DFT results

We ran HSEsol on Sr$_2$TiRuO$_6$ (space group Fm$\bar{3}$m) and found that its net moment per formula unit is 2.0 μB.
We ran DFT (r2SCAN) on sulvanite-type copper vanadium telluride and found that its net moment per formula unit is 0.00 μB.